Within r²SCAN, Rh7Ni2Y3 (R-3m) is found to have a conventional cell volume (hexagonal axes) of 592.6 Å³, a number of formula units Z of 3 and a volume per atom of 16.46 Å³.
Ga2PSb (P3m1) was studied in r²SCAN, where its conventional cell volume (4 atoms) equals 97.54 Å³ and its volume per atom equals 24.39 Å³.
Within PBEsol, PdLaGeN (P4/nmm) is found to have a conventional cell volume (8 atoms) of 136.9 Å³ and a volume per atom of 17.12 Å³.
Within PBEsol, CoFeB2 (Pmc21) is found to have a conventional cell volume of 60.92 Å³, a number of atoms in the cell of 8 and a volume per atom of 7.615 Å³.